Simulation summary

According to r2SCAN+D3(BJ), AlSeCl (P3m1) has a volume of the conventional unit cell (3 atoms) of 77.41 Å³.